Simulation summary

Calculations on BaAg(CO3)2 (space group C2/c, #15) with r2SCAN yield a vibrational entropy (50 K) of 28 J/(mol K), a vibrational entropy (100 K) of 77 J/(mol K), a vibrational entropy (200 K) of 160 J/(mol K), a vibrational entropy (298 K) of 221 J/(mol K), a vibrational entropy (600 K) of 352 J/(mol K) and a vibrational entropy (1000 K) of 466 J/(mol K).